Q: What does HSE06 hybrid DFT give for cubic Rb2CaHgF6 (Fm-3m, No. 225)?
A: The volume of the unit cell is 743.7 Å³ and the number of atoms in the cell is 40.

Task: estimate the PET-OMat-S+D3(BJ) (machine-learned potential) result for trigonal Cd2Sb2Te5 (P-3m1, No. 164).
Answer: cell volume (Z = 1) 265.4 Å³